Compound & Symmetry & Method & Result & expt. \\
\hline
cubic boron nitride (BN) & - & LDA & mean linear thermal expansion coefficient at 300 K 1.552 10⁻⁶/K; mean Grüneisen parameter at 300 K 0.823; heat capacity at constant pressure at 300 K 15.758 J/(mol K); entropy at 298.15 K 6.462 J/(mol K) & linear thermal expansion coefficient 1.2 10⁻⁶/K (zinc blende, 300 K), heat capacity 16.6 J/(mol K) (cubic (β)); BN (phase not stated): standard entropy 14.81 J/(mol K) (298.15 K) \\
rhombohedral bismuth (Bi) & - & PBEsol & lowest optical phonon at the zone centre (negative if imaginary) 65.84 cm⁻¹; mean linear thermal expansion coefficient at 300 K 9.671 10⁻⁶/K; mean Grüneisen parameter at 300 K 0.902; heat capacity at constant pressure at 300 K 25.03 J/(mol K); entropy at 298.15 K 55.72 J/(mol K) & linear thermal expansion coefficient 13 10⁻⁶/K (273 to 373 K), Grüneisen parameter 1.05 (rhombohedral, 293 K), heat capacity 25.7 J/(mol K) (rhombohedral), standard entropy 56.74 J/(mol K) (rhomb, 298 K) \\
ZrCoBi & F-43m & PET-OMAD, quasi-harmonic to first order, at constant pressure (on a structure that the potential relaxed and DFT didn't) & heat capacity at constant pressure at 300 K by a learned potential 71.7 J/(mol K) & - \\
Pb5Bi3Te10 & P-3m1 & a learned potential, harmonic, on a structure that the potential relaxed and DFT didn't & ratio of the lowest phonon gap's upper edge to its lower (1 if there is no gap) by a learned potential 1; zero-point energy by a learned potential 13.7 meV per atom; vibrational entropy at 298 K by a learned potential 959 J/(mol K) & - \\